DFT results

Within HSE03, InCuPdHf [F-43m] (+3% equibiaxial strain in (110)) is found to have a computed E_gap of 0.00 eV.
Within HSE06, MgHf3N [Cmcm] is found to have a computed E_gap of 0.00 eV.
Tl3PbMn2Cl9 [P-3m1] was studied in r2SCAN+U+rVV10, where its mean Bader basin volume V_Bader of Tl equals 34.0 Å3, its mean Bader basin volume V_Bader of Pb equals 23.3 Å3, its mean Bader basin volume V_Bader of Mn equals 10.8 Å3 and its mean Bader basin volume V_Bader of Cl equals 30.1 Å3.
CsCoF3 [C2/m] (at 300 K) was studied in r2SCAN+U, where its phonon thermal conductivity (κ_ph) equals 1.9 W/mK, its isotopically pure κ_ph equals 1.9 W/mK, its phonon thermal conductivity for a grain size of 100 nm equals 1.5 W/mK, its lattice contribution to the thermal diffusivity equals 0.83 mm²/s, its isochoric heat capacity per unit volume equals 2.25 MJ/(m³ K) and its anharmonic linewidth/frequency (heat-capacity-weighted, %) equals 3.7.